| Formula | Space group | Theory | Result |
|---|---|---|---|
| melonite (NiTe2) | - | r²SCAN | volume of the unit cell 70.17 Å³; number of formula units Z 1 |
| C4VMo7 | P3m1 | OFR2 | volume of the unit cell (12 atoms) 146.4 Å³ |
| Pb2Bi2NiTi3O12 | P1 | r2SCAN+U | volume of the unit cell 264.4 Å³; number of formula units Z 1; volume per atom 13.22 Å³ |
| C11H11N3 | C2 | r2SCAN+rVV10 | volume of the unit cell 903.0 Å³; number of atoms in the cell 100 |
| Zn3Al | R-3m | r²SCAN | volume of the unit cell (hexagonal axes) 352.3 Å³; number of formula units Z 6 |
| SrAuSb | P-6m2 | HSE06 | volume of the unit cell 86.20 Å³; number of formula units Z 1; volume per atom 28.73 Å³ |
| Hf5NiSn3 | P6_3/mcm | LDA | volume of the unit cell 346.9 Å³; number of formula units Z 2; volume per atom 19.27 Å³ |
| CsP5 | Pmc2_1 | r2SCAN+rVV10 | volume of the unit cell (Z = 4) 641.0 Å³ |
| Mg2InSbN4 | Pmn2_1 | r²SCAN | volume of the unit cell 222.8 Å³; number of atoms in the cell 16; volume per atom 13.93 Å³ |
| ordered Hf0.75Ti0.25TaSi | Amm2 | r²SCAN | volume of the unit cell (24 atoms) 402.5 Å³ |
| ordered In0.8Ga0.2Sb | R3m | PET-MAD-S 1.6 (machine-learned potential) | volume of the unit cell (hexagonal axes, 30 atoms) 1014 Å³; volume per atom 33.81 Å³ |
| Hf2BTe MAX phase | - | r²SCAN | volume of the unit cell (Z = 2) 149.6 Å³; volume per atom 18.70 Å³ |
| Sr3W5N12 | Ia-3d | r²SCAN | volume of the unit cell 2226 Å³; number of formula units Z 8 |
| V2SSe2 | P-3m1 | PBE+D3(BJ) | volume of the unit cell 113.4 Å³; number of atoms in the cell 5 |
| Cd5HgS3Se3 | Cm | MACE-MPA-0 (machine-learned potential) | volume of the unit cell 680.6 Å³; number of atoms in the cell 24 |
| Ca2ScMoO6 | C2/m | r2SCAN+U | volume of the unit cell 243.2 Å³; number of formula units Z 2 |
| Y8Te3 | R-3m | r²SCAN | volume of the unit cell (hexagonal axes, 33 atoms) 1071 Å³ |
| CaRuAl11 | C2/m | r²SCAN | volume of the unit cell 436.8 Å³; number of formula units Z 2; volume per atom 16.80 Å³ |
| Ag4S3O3 | P1 | PBEsol | volume of the unit cell 161.5 Å³; number of formula units Z 1 |
| InI | Cmcm | r²SCAN | volume of the unit cell 302.6 Å³; number of formula units Z 4 |
| LiYPtSn | F-43m | r²SCAN | volume of the unit cell (Z = 4) 301.3 Å³ |
| GaYBi2 | P3m1 | PBE | volume of the unit cell (Z = 1) 157.5 Å³ |
| AuAg2 | C2/m | PBEsol | volume of the unit cell 201.1 Å³; number of atoms in the cell 12 |
| Hf4CN3 | Pm-3m | PBEsol | volume of the unit cell 92.68 Å³; number of atoms in the cell 8 |
| SrCaMgAsSb | Cmc2_1 | PET-OMAD-S (machine-learned potential) | volume of the unit cell 574.7 Å³; number of atoms in the cell 20 |
| InGa4N5 | R3m | PET-OMat-S (machine-learned potential) | volume of the unit cell (hexagonal axes) 377.8 Å³; number of formula units Z 3; volume per atom 12.59 Å³ |
| tetragonal NbO(PO4) | - | r2SCAN+rVV10 | volume of the unit cell 164.9 Å³; number of atoms in the cell 14 |
| PbMg5Se6 | C2/m | SCAN+rVV10 | volume of the unit cell 523.1 Å³; number of formula units Z 2 |
| marcasite FeTe2 | Pnnm | rVV10 | volume of the unit cell (6 atoms) 133.5 Å³ |
| CoCu | P63/mmc | MEAM (force field) | volume of the unit cell (Z = 2) 46.42 Å³ |
| Heusler MgNi2In | Fm-3m | LDA | volume of the unit cell (16 atoms) 218.9 Å³; volume per atom 13.68 Å³ |
| Nb2Ni | I4/mcm | r²SCAN | volume of the unit cell (12 atoms) 186.8 Å³ |